Calculated properties

formula; symmetry; system; theory; result
Ti4GeN2; Cmcm, #63; -; PBEsol+DMFT at 600 K with a fixed double counting, paramagnetic; "paramagnet's gap by DMFT 0.0 eV; mass enhancement by DMFT 1.19; electronic heat capacity coefficient γ by DMFT, per formula unit 9.3 mJ/(mol K²); largest instantaneous local moment along one axis by DMFT 1.55 μB; paramagnet's largest lasting local moment along one axis by DMFT 0.12 μB"
Tl2Ba2USe6; C2/m, #12; -; r2SCAN+rVV10; "electrons per atom (filled shells, Tl 6s) 1.9; band centre from the valence band top (filled shells, Tl 6s) -4.05 eV; electrons per atom (filled shells, Tl 6p) 1.0; electrons per atom (filled shells, Ba 5p) 6.0; band centre from the valence band top (filled shells, Ba 5p) -12.39 eV; electrons per atom (filled shells, U 6d) 2.9"
CaMnAsH; P4/nmm, #129; pressure: 10 GPa; PBEsol; volume 13.0 Å³ per atom
SrY4Zn5; P4/mmm, #123; -; r²SCAN; resistivity times mean free path along worst axis 37.6 ×10⁻¹⁶ Ω m²
Tl3Hf2Zr4N4; P-6m2, #187; -; r²SCAN; "density 10.81 g/cm³; energy above competing phases 65 meV/atom; cohesive energy 5.90 eV/atom; states at Fermi level 0.49 per eV per atom"
C6H16Cu2F4N2O6P2; P21/c, #14; -; r2SCAN+rVV10; "shear modulus 9.6 GPa; Young's modulus 26.2 GPa; Poisson ratio 0.36; density 2.29 g/cm³; hydrostatic bulk modulus 29.9 GPa; universal anisotropy index 1.4"
hexagonal MoS2(0001) on top of orthorhombic Si2N2O(100); -; -; r2SCAN+rVV10; work of separation 0.25 J/m²
Sr3Au2Zn2Sb4; P-3m1; -; r2SCAN+rVV10; "sunlight absorbed by an opaque piece 59 %; daylight through a 10 nm film 19 %; width of hyperbolic range 0.00 eV; mean interband ε2 from 800 to 2500 nm 4.6"
Mg3Pd4Si; I4/mmm, #139; -; r²SCAN; "permittivity at 633 nm (ε1) -7.5; permittivity at 633 nm (ε2) 5.5"
Li5NBr2; Immm, #71; +1.12% [010]/[100] shear strain; PBEsol; "energy relative to the unstrained cell 0.163 meV/atom; shear stress 0.277 GPa"
Li7ZnP(0001) slab; P3m1, #156; -; r²SCAN; surface energy 0.55 J/m²
Y4InTe3; Cmmm, #65; -; r2SCAN+rVV10; "elastic constant (C11) 104 GPa; elastic constant (C12) 14.9 GPa; elastic constant (C13) 66.0 GPa; elastic constant (C22) 144 GPa; elastic constant (C23) 20.6 GPa; elastic constant (C33) 90.0 GPa"